DFT results

* orthorhombic BaPd2Ge2 (Cmcm): DFT (r2SCAN) mean Bader basin volume (Ba) 28.3 Å³, mean Bader basin volume (Pd) 21.3 Å³, mean Bader basin volume (Ge) 22.8 Å³